First-principles data

r2SCAN+rVV10 with HSE06 band edges predicts that an Y₂C(0001) contact to KTbS₂(0001), lattice match 2 (remark: this method failed a lab check: a barrier's change between two metals on one substrate; 4f levels left out) has an n-SBH of 2.87 eV and a p-SBH of 0.268 eV.

r2SCAN with HSE06 band edges predicts that Pd on β-Ga2O3(010) (remark: this method failed its lab check) has an n-SBH of 1.43 eV and a p-SBH of 2.76 eV. In experiments on Pd on Ga2O3 (β), the Schottky barrier for electrons is 1.28 eV (single crystal, (010) face, 300 K, C-V).

r2SCAN with HSE06 band edges predicts that Be on InGaAs2(110) (remark: this method failed a lab check: a barrier's change between two contacts on one III–V crystal; this method failed a lab check: a barrier's change between two nitrides or other such compounds on Si or Ge) has an n-SBH of -0.388 eV and a p-SBH of 0.907 eV.

r2SCAN+rVV10 with HSE06 band edges gives Rh(111) on GeO2(100) (rutile structure) an n-SBH of 0.28 eV.

r2SCAN+rVV10 with HSE06 band edges gives Pm-3m FeNi3(110) on P63mc AlN(11-20) (remark: this method failed a lab check: a barrier's change between two metals on one substrate) an n-SBH of 3.14 eV and a p-SBH of 2.51 eV.

r2SCAN+rVV10 with HSE06 band edges gives Pm-3m VRh3(111) on R-3m Sr3P2O8(0001) (remark: this method failed a lab check: a barrier's change between two metals on one substrate) an n-SBH of 3.29 eV and a p-SBH of 4.24 eV.

r2SCAN+rVV10 with HSE06 band edges predicts that a Mo(110) contact to tetragonal BaTiO₃(100) (remark: this method failed a lab check: a barrier's change between two metals on one substrate) has an n-SBH of 0.203 eV and a p-SBH of 3.08 eV.

r2SCAN+rVV10 with HSE06 band edges predicts that a LaMg₂(100) contact to BaGeO₃(001) (remark: this method failed a lab check: a barrier's change between two metals on one substrate) has an n-SBH of 0.26 eV and a p-SBH of 5.24 eV.